DFT results

At the r²SCAN level, BaAlH5 in Pna21 shows an electron mass (along a) of 0.72 m_e, an electron mass (along c) of 0.89 m_e and an electron mass (along b) of 0.90 m_e.